{"formula": "Sc₂Se₂S", "sg": "C2/m, monoclinic", "case": "Mg_Sc defect, site 2d at 0 0.5 0.5", "xc": "DD-RSH-CAM", "E(0/-) - E_VBM [eV]": 0.01, "E_CBM - E(0/-) [eV]": 1.79}
{"formula": "Ga3AlN4", "sg": "P-43m", "case": "Si on Al's site", "xc": "DFT-HSE06", "E(+/0) - E_VBM [eV]": 3.59, "E_CBM - E(+/0) [eV]": 0.04}
{"formula": "Bi₂(SeO₃)₂(SeO₄)", "sg": "C2/c, monoclinic", "case": "Cl_O defect, site 8f at 0.21 0.4 0.02", "xc": "DFT-HSE06", "E(+/0) - E_VBM [eV]": 2.48, "E_CBM - E(+/0) [eV]": 2.51, "E(0/-) - E_VBM [eV]": 3.25, "E_CBM - E(0/-) [eV]": 1.74}
{"formula": "β-HfMo₂O₈", "sg": "C2/c, monoclinic", "case": "Cl_O defect, site 8f at 0.13 0.46 0.66", "xc": "r2SCAN with HSE06 band edges", "remark": "further charges may be stable", "E(+/0) - E_VBM [eV]": 2.87, "E_CBM - E(+/0) [eV]": 1.50}
{"formula": "Ti2Ir2BiAs", "sg": "Pm", "case": "Si on As's site, site 1a at 0.99 0 0.51", "xc": "r2SCAN with HSE06 band edges", "E(0/-) - E_VBM [eV]": 0.01, "E_CBM - E(0/-) [eV]": 1.23}
{"formula": "Mg₅(BO₃)₃F", "sg": "Pnma, orthorhombic", "case": "N_O defect, site 8d at 0.05 0.55 0.74", "xc": "r2SCAN with HSE06 band edges", "E(0/-) - E_VBM [eV]": 2.99, "E_CBM - E(0/-) [eV]": 4.28}
{"formula": "GaN", "case": "Ni_Ga defect", "xc": "DFT-HSE06", "E(0/-) - E_VBM [eV]": 1.72, "E_CBM - E(0/-) [eV]": 1.47}
{"formula": "Zn2TeSe", "sg": "I-42d", "case": "interstitial H", "xc": "r2SCAN+rVV10 with HSE06 band edges", "E(+/-) - E_VBM [eV]": 1.15, "E_CBM - E(+/-) [eV]": 1.14}